* orthorhombic NH4MnF3: r²SCAN+U per-atom electron population of the occupied N(2p) states 4.2, nitrogen 2p band centre (filled states only, valence band top at zero) -7.99 eV, per-atom electron population of the occupied H(1s) states 0.4, hydrogen 1s band centre (filled states only, valence band top at zero) -8.07 eV, per-atom electron population of the occupied Mn(3d) states 5.1, manganese 3d band centre (filled states only, valence band top at zero) -1.57 eV
* parakeldyshite (ZrNa2Si2O7), positive charge carriers (holes): r²SCAN with spin–orbit coupling largest ratio of power factor to scattering time at 300 K 8.8 ×10¹⁰ W/(m K² s), largest ratio of power factor to scattering time at 600 K 14 ×10¹⁰ W/(m K² s)
* FeMg3O4 in C2/m, #12: r²SCAN+U shifted to the HSE06 gap refractive index at 589 nm at 40° to the c axis 1.84, real part of the refractive index for E ∥ b at 589 nm 1.84, index of refraction at 589 nm along a principal axis tilted 41° from a 1.86
* Al2TeS4 in I4/m, #87, 300 K: r2SCAN lattice thermal conductivity 6.6 W/mK, κ_lat without phonon-isotope scattering 6.7 W/mK, lattice thermal conductivity κL for 100 nm grains 3.9 W/mK, phonon thermal diffusivity 4.4 mm²/s, CV/V 1.50 MJ/(m³ K), heat-capacity-weighted mean anharmonic linewidth relative to frequency (%) 1.8
* Sn2Au2Ba in I4/mmm, #139: r2SCAN CIELAB lightness L* 81, a* 5, color parameter b* 14, C* (CIELAB color) 15
* wurtzite-stannite Cu2MgSiS4, -2.4% (010) biaxial strain: PBEsol (remark: without LO-TO splitting) ω_max(Γ) 525 cm-1
* Ti2Pd2GaSb in I-42d: HSE06 theoretical largest energy gap near the Fermi level 0.858 eV, theoretical highest occupied to lowest unoccupied eigenvalue gap 0.858 eV
* Cd3Mg2S2Te3 in R3m, #160: evGW@r²SCAN theoretical lowest direct band-gap energy E_dir 1.760 eV
* Ba2LiNaB12Se2 in C2/m, #12: r2SCAN bulk elastic modulus 77 GPa
* Nb2ZrHf3N6 in P-6m2, #187, neutral V_Hf (site 2 of 2), 48-atom supercell, elemental reference states: r2SCAN ΔEf 3.27 eV
* MgC2Se2O6F6 in R-3, #148: HSE06+D3 mean atomic volume 14.4 Å³/atom
* Bi7Sb3 in R3m, #160: r²SCAN+rVV10 mean interband ε″ (800–2500 nm) 67
* InScRb2O4 in P-3m1, #164: r2SCAN mean Rb Bader volume 20.8 Å3, mean Sc Bader volume 8.9 Å3, mean In Bader volume 12.1 Å3, mean O Bader volume 14.4 Å3
* Ta4Pt5Sn5 in I-4: r2SCAN shortest Ta–Pt distance 2.60 Å, shortest Pt–Sn distance 2.67 Å
* copper(II) gallate in P4_122, #91: r2SCAN density-of-states mass of conduction electrons 24 m₀, electron effective density of states (Nc) at 300 K 3e+21 cm⁻³, E(next same-spin CB) − E(lowest CB) 0.00 eV, effective mass (holes) 43 m₀, mh* (DOS) 33 m₀, 300 K effective density of valence-band states NV 4.7e+21 cm⁻³
* γ-Si3N4 in Fd-3m, Cr on Si's site, site 8a at 0.12 0.12 0.12: r²SCAN with HSE06 band edges free-to-bound emission linewidth at 300 K (hole capture in charge state -1) 0.63 eV
* SnZnSbAs in Cc, #9: r²SCAN with spin–orbit coupling (remark: The undoped crystal's own electrons and holes change the coefficient by 10 μV/K or more up to 10¹⁸ per cm³ at 300 K, up to 10¹⁹ at 600 K and up to 10¹⁹ at 900 K, and the second set's often at heavier doping and lower temperature too. Those values, of which some even have their sign reversed, hang on the gap, and on giving electrons and holes the same relaxation time. r2SCAN usually makes a gap too narrow. HSE06 gives these bands a gap of 0.45 eV) largest principal value of the undoped σ/τ tensor at 300 K 0.13 ×10¹⁸ per Ω m s, largest principal value of the undoped σ/τ tensor at 600 K 0.75 ×10¹⁸ per Ω m s, largest principal value of the undoped σ/τ tensor at 900 K 2.0 ×10¹⁸ per Ω m s, undoped electrical conductivity normalised by relaxation time τ (second principal axis, 300 K) 0.077 ×10¹⁸ per Ω m s, undoped electrical conductivity normalised by relaxation time τ (second principal axis, 600 K) 0.47 ×10¹⁸ per Ω m s, undoped electrical conductivity normalised by relaxation time τ (second principal axis, 900 K) 1.3 ×10¹⁸ per Ω m s
* ZnMnCl2 in C2/m, #12: HISS largest single-site spin moment (m_max) 4.645 μB
* SrAg2Al2 in P4/nmm: r2SCAN plasma frequency 5.32 eV, root-mean-square Fermi velocity 7.24 ×10⁵ m/s, ρ·λ 13.2 ×10⁻¹⁶ Ω m², plasma frequency along the direction where it is lowest 4.40 eV, maximum plasma energy ħω_p 5.73 eV, best-axis ρλ 10.9 ×10⁻¹⁶ Ω m²
* Sn3Au3CuAg in P3m1, #156, +1.5% (10-10) biaxial strain: vdW-DF2 D(E) averaged from about 0.2 eV below to about 0.2 eV above EF 0.363 states/eV per atom
* Ba3Gd4O9 in R32, (01-12) surface: r2SCAN (remark: perhaps lowered by a distortion) specific surface energy 0.85 J/m^2
* Ti2CrTe4 in C2/m, #12, (110) slab, 7.2-Å-thick slab: PBEsol D(E) averaged from about 0.2 eV below to about 0.2 eV above EF 0.685 states/eV per atom, spin polarization around the Fermi energy -14.99 %, largest single-site spin moment (m_max) 3.350 μB
* BaAu2SiSe3S in P1, at 600 K: r²SCAN+rVV10 phonon frequency below which 50% of the heat is carried 26 cm-1, phonon frequency below which 90% of the heat is carried 68 cm-1
* MgGeB2O6 in C2/c, #15: r2SCAN magnitude of CQ(Ge) 70.5 MHz, highest Ge NQR frequency 11.7 MHz, main component Vzz of the EFG tensor at B 0.77 ×10²¹ V/m², η of the EFG at B 0.84, magnitude of CQ(B) 0.751 MHz, highest B NQR frequency 0.417 MHz
* Cr4AlPdS8 in I-4m2, #119: r2SCAN net magnetic moment μ 0.00 Bohr magnetons per atom
* Co2YCaGe2 in P-3m1, #164: HSE06 D(E) averaged from about 0.2 eV below to about 0.2 eV above EF 0.665 states/eV per atom, Voigt–Reuss–Hill shear modulus 39.55 GPa, Young's modulus (Voigt–Reuss–Hill average) 102.9 GPa, single-crystal elastic constant C11 166.3 GPa, single-crystal elastic constant C12 74.72 GPa, single-crystal elastic constant C13 64.70 GPa
* ZnRhCoNb in F-43m, #216: r2SCAN imaginary part of the interband dielectric function at 3 eV 28, imaginary part of the interband dielectric function at 5 eV 8.3
* TmCaLiF6 in P4_2nm, #102, Ca_Tm: r²SCAN with HSE06 band edges (remark: further charges may be stable) luminescence band width at 300 K for capture of an electron by the defect with charge 0 0.84 eV
* SnTi2O6 in P-31m, #162, Ti_i: r²SCAN with HSE06 band edges (remark: further charges may be stable) (4+/3+) level relative to the valence band maximum 3.29 eV
* Zn2Pt5Si in Pbam, #55: r2SCAN mean Pt Bader volume 17.5 Å3, mean Zn Bader volume 9.7 Å3, mean Si Bader volume 8.3 Å3
* Zn3Sb4O6F6 in I-43m, #217, positive charge carriers (holes): r²SCAN with spin–orbit coupling 300 K Seebeck coefficient when doped to 1e+18 carriers per cubic centimeter 728 μV/K, 300 K Seebeck coefficient when doped to 1e+19 carriers per cubic centimeter 530 μV/K, 300 K Seebeck coefficient when doped to 1e+20 carriers per cubic centimeter 331 μV/K, 300 K Seebeck coefficient when doped to 1e+21 carriers per cubic centimeter 135 μV/K
* Sn2Na4Si3O12 in R-3c, #167: r²SCAN shifted to the HSE06 gap static refractive index n(0) 1.62, electronic contribution to the dielectric constant 2.64, optical constant n at 589 nm 1.64, birefringence Δn at long wavelengths 0.014, 589 nm birefringence 0.015, V-number 60